Simulation summary

SrO2 [I4/mmm]; RPBE; calculated minimum direct band gap: 3.17 eV
ZnCdO2 [Cmc21, orthorhombic]; HSE06; calculated minimum direct band gap: 1.39 eV; calculated E_g (with SOC): 1.35 eV
WCr2Si6 [C222]; HSE06; calculated minimum direct band gap: 1.35 eV; calculated E_g (with SOC): 1.13 eV; calculated E_g^dir (with SOC): 1.34 eV
CuHfO3 [P-1]; r2SCAN; calculated minimum direct band gap: 0.91 eV
Mg2HgCdS4 [I-42m]; GW (G0W0 from r²SCAN); calculated minimum direct band gap: 3.07 eV; quasiparticle weight at the valence band maximum: 0.77; Z(CBM): 0.80; calculated E_g (with SOC): 3.06 eV; calculated E_g^dir (with SOC): 3.06 eV
V6O5F19 [P1, triclinic]; r²SCAN+U+rVV10; calculated minimum direct band gap: 1.94 eV
UHgK2Cl6 [R3, rhombohedral]; HSE06; calculated minimum direct band gap: 2.98 eV
PuMgCs2Br6 [Fm-3m, cubic]; HSE06; calculated minimum direct band gap: 1.35 eV
LaSb3O9 [Cmcm]; HSE06; calculated minimum direct band gap: 3.59 eV
CeGd2TaO7 [Cmcm]; HSE06; calculated minimum direct band gap: 3.14 eV
stannite-type FeCu2GeSe4; HSE06; calculated minimum direct band gap: 1.44 eV
Ge5F12 [P21/c]; HSE06; calculated minimum direct band gap: 5.89 eV; calculated E_g (with SOC): 5.83 eV
Sr2MgO2Te [P4/mmm]; HSE06; calculated minimum direct band gap: 2.49 eV; calculated E_g (with SOC): 2.21 eV
Na8Si7O18 [R-3m, rhombohedral]; r2SCAN; calculated minimum direct band gap: 5.55 eV
K2FeO3 [C2/c]; HSE06; calculated minimum direct band gap: 2.25 eV
Cs2PtC4N4 [Imma, orthorhombic]; r2SCAN; calculated minimum direct band gap: 3.09 eV; calculated E_g (with SOC): 2.87 eV